compound; symmetry; theory; Cu 3d electron count per atom (filled states); Cu 3d-band center vs. E_F (occupied states) [eV]; Au 5d electron count per atom (filled states); Au 5d-band center vs. E_F (occupied states) [eV]; Zn 3d electron count per atom (filled states); Zn 3d-band center vs. E_F (occupied states) [eV]
Sr2CuAu4Zn3; #115; DFT (r2SCAN); 9.8; -2.39; 9.8; -4.84; 10; -7.57